First-principles data

Q: What does AMSET (on r²SCAN's bands) give for ordered W₀.₂₅Mo₀.₇₅Se₂ (space group P-6m2, #187)?
A: The electron mobility in the cell is 1132.8 cm²/(V s) and the hole mobility (μh) of the cell's absorber is 375.4 cm²/(V s).